Mn2SbO6As in Pnma, No. 62 was studied in DFT-HSE06, where its redshift of the HSE06 gap Eg upon FM alignment of the moments equals 0.38 eV and its HSE06 electronic gap with all magnetic moments aligned parallel equals 3.14 eV.